Computed values

[PET-OMat-S (machine-learned potential)] ZnNiAs [P4/nmm] (remark: without LO-TO splitting): ω_max(Γ) = 239 1/cm
[SG4] ZnCdSeTe [R3m] (remark: without LO-TO splitting): ω_max(Γ) = 184 1/cm
[PET-OMat-S+D3(BJ) (machine-learned potential)] SnGa2MgO6 [P-3m1] (remark: without LO-TO splitting): ω_max(Γ) = 781 1/cm
[DFT (r2SCAN)] Y2LuAlO6 [R-3] (remark: without LO-TO splitting): ω_max(Γ) = 697 1/cm